Computed values

- BaIn6Sn2 (space group No. 123): r2SCAN density 6.642 g/cm³, ⟨dNN⟩ 3.180 angstrom, avg. NN distance at the Sn site (5 neighbors) 3.057 angstrom
- BeO3Zn2 (space group No. 44): r2SCAN cell volume per atom 9.9 Å³/atom
- Sr2Sn3O8 (space group C2/m), at 300 K: r2SCAN phonon frequency below which 50% of the heat is carried 57 cm-1, phonon frequency below which 90% of the heat is carried 136 cm-1
- SeSn2Te2 (space group No. 166), 2D slab, 1L: r²SCAN+rVV10 cleavage energy 0.33 J/m2
- Ga4SnTe7 (space group No. 7): revM06 theoretical minimum direct energy gap 3.324 eV
- CCoMoSi2Y2 (space group No. 8): r2SCAN unscreened Drude plasma frequency ħω_p 2.40 eV, lowest unscreened intraband plasma energy over electric-field directions 2.25 eV, lowest-energy plasmon 16.90 eV, solar absorptance αs (opaque) 50 %, T_lum (film thickness 10 nm) 26 %, bandwidth of hyperbolic dispersion 0.00 eV
- TeV3 (space group No. 223): r2SCAN bulk elastic modulus 191 GPa
- BaClO6RbSr (space group No. 160): PBEsol electron band mass 0.65 m_e
- Li2CrZr2S6 (space group C2/m): r2SCAN PDOS(EF) of chromium 3d orbitals per eV per atom of Cr 0.49, PDOS(EF) of zirconium 4d orbitals per eV per atom of Zr 0.88, PDOS(EF) of sulfur 3p orbitals per eV per atom of S 0.077
- In2Ga5PSb6 (space group R3m), at 1.5 GPa: r2SCAN a-axis lattice constant 4.317 angstrom, c lattice constant 74.40 angstrom, density 5.559 g/cm³, ⟨dNN⟩ 2.608 angstrom, minimum first-shell distance around Sb 2.625 angstrom, longest Sb bond length in the first coordination shell 2.794 angstrom
- Au2Pd5Y (space group No. 139): r2SCAN EFG Vzz (Y) 0.60 ×10²¹ V/m², η of the EFG at Y 0.00
- Pnma PdGe(011) on an I4/mmm Pt2Si(101) substrate: r²SCAN+rVV10 ideal work of separation 2.02 J/m2, shortest film–substrate distance 2.52 angstrom, work function difference (PdGe minus Pt2Si) -0.33 eV
- Zn0.2Sn0.2O0.6 glass, v_O defect, site average at EF = Ev, μ from the O2 molecule: HSE06 (remark: this method failed its lab check; a learned potential made the glass) formation energy of the +2 charge state -2.02 eV, formation energy of the +1 charge state 0.73 eV, formation energy of the 0 charge state 2.92 eV
- AsInPt5 (space group No. 123): r²SCAN + SOC (remark: The undoped crystal's own electrons and holes change the coefficient by 10 μV/K or more up to 10²⁰ per cm³ at 300 K, up to 10²¹ at 600 K and up to 10²¹ at 900 K, and the second set's often at heavier doping and lower temperature too. Those values, of which some even have their sign reversed, hang on the overlap, and on giving electrons and holes the same relaxation time. r2SCAN can close a real gap. HSE06 gives these bands no gap) thermopower of the undoped material at room temperature assuming DOS-proportional scattering 11 μV K⁻¹, thermopower of the undoped material at 600 K assuming DOS-proportional scattering 11 μV K⁻¹, thermopower of the undoped material at 900 K assuming DOS-proportional scattering 10 μV K⁻¹
- AgTe2Y (space group No. 113): r²SCAN+rVV10 shifted to the HSE06 gap ordinary-ray index of refraction at a wavelength of 589 nm 3.74, index of refraction along c at a wavelength of 589 nm 3.66
- AlLa2O6Sc (space group No. 14), Al_Sc defect: r²SCAN with HSE06 band edges luminescence band width at room temperature for capture of an electron by the defect with charge +1 0.60 eV